Calculated properties

When Sr2SnC3 (space group Pmm2) is calculated with r²SCAN+rVV10, the unit cell volume is 246.0 Å³ and the number of formula units Z is 2. When ordered Sn0.9Si0.1 (space group R3m) is calculated with DFT (r2SCAN), the unit cell volume (hexagonal axes) is 1011 Å³ and the number of atoms in the cell is 30. When Al2TeSe (space group P-6m2) is calculated with r²SCAN+rVV10, the unit cell volume is 224.3 Å³ and the number of formula units Z is 2. When KTlInF7 (space group Amm2) is calculated with PET-MAD-S 1.6 (machine-learned potential), the unit cell volume is 313.7 Å³ and the number of formula units Z is 2. When RbIn3Br4 (space group P-1) is calculated with r²SCAN+rVV10, the unit cell volume (Z = 2) is 532.5 Å³. We ran hybrid DFT (HSE06) on ordered Ta0.125Nb0.875 (space group P4/mmm) and found that its unit cell volume is 143.1 Å³, its number of atoms in the cell is 8 and its volume per atom is 17.89 Å³. When Cd2ZnS2Se (space group I-4m2) is calculated with WC, the unit cell volume (12 atoms) is 284.9 Å³. When ScAlF6 (space group Fm-3m) is calculated with PET-MAD-S 1.6 (machine-learned potential), the unit cell volume is 445.9 Å³ and the number of formula units Z is 4.